Calculated properties

crystal	symmetry	functional	m$_{h}$ (∥ ab) [m_e]	hole effective mass along the c axis [m_e]
Cs$_{3}$MnBr$_{7}$ (cesium manganese bromide)	P4/mbm	r2SCAN+U+rVV10	4.3	3.5